First-principles data

[r²SCAN+U] MnCr2AsO8 [Cmmm]: energy above the convex hull = 13 meV per atom, N(EF) = 0.18 per eV per atom, unrenormalised electronic heat capacity coefficient = 5.2 mJ/(mol K²), ρ = 5.31 g/cm³
[r²SCAN+U] BaSr7Fe8O24 [Pm-3m]: energy above the convex hull = 8 meV per atom, N(EF) = 0.12 per eV per atom, unrenormalised electronic heat capacity coefficient = 11.6 mJ/(mol K²), ρ = 5.69 g/cm³